First-principles data

* trigonal Co2In2Ge in P-3m1: optB88-vdW volume of the conventional unit cell (Z = 1) 81.84 Å³, volume per atom 16.37 Å³
* rhombohedral Hg2AlBiO6 in R3: PBEsol cell volume (hexagonal axes) 388.0 Å³, number of atoms in the cell 30